{"compound": "YNiSn", "space_group": "Pnma", "system": "(101) surface", "method": "the study of a molecule's splitting in DFT (r2SCAN, on a path from the gas that only a learned potential relaxed)", "remark": "on (101)", "barrier to splitting gaseous H2S in r2SCAN [eV]": 0.00}